Calculated properties

formula, symmetry, method, result
yttrium gallium germanide Y2GaGe, "P2_1/m, no. 11", r2SCAN, occupation n_4d per Y atom 2.0; occupied Y 4d band center relative to the Fermi level -1.87 eV; occupation n_4s per Ga atom 1.1; occupied Ga 4s band center relative to the Fermi level -6.36 eV; occupation n_4p per Ga atom 2.4; occupied Ga 4p band center relative to the Fermi level -2.20 eV
Br2PdS2Se4, "P-1, no. 2", r2SCAN+rVV10, occupation n_4d per Pd atom 9.0; centroid of the occupied Pd 4d PDOS (E_VBM = 0) -2.31 eV; occupation n_4p per Se atom 3.9; occupation n_3p per S atom 4.2; occupation n_4p per Br atom 5.4; centroid of the occupied Br 4p PDOS (E_VBM = 0) -2.21 eV
lanthanum palladium germanide La2PdGe3, "Imm2, no. 44", r2SCAN, occupation n_5d per La atom 2.0; occupied La 5d band center relative to the Fermi level -2.36 eV; occupation n_4f per La atom 0.2; occupied La 4f band center relative to the Fermi level -1.72 eV; occupation n_4d per Pd atom 9.3; occupied Pd 4d band center relative to the Fermi level -3.50 eV
intermetallic CaLaInSn, "Pmmm, no. 47", r2SCAN, occupation n_5p per In atom 2.2; occupied In 5p band center relative to the Fermi level -1.74 eV; occupation n_5s per Sn atom 1.5; occupied Sn 5s band center relative to the Fermi level -7.21 eV; occupation n_5p per Sn atom 3.1; occupied Sn 5p band center relative to the Fermi level -1.93 eV